When Na2In2S3 (C2/m) is calculated with DFT-r2SCAN, the conventional cell volume (28 atoms) is 691.9 Å³. When SrLaIn (No. 156) is calculated with DFT-r2SCAN, the conventional cell volume is 212.8 Å³, the number of formula units Z is 2 and the volume per atom is 35.46 Å³.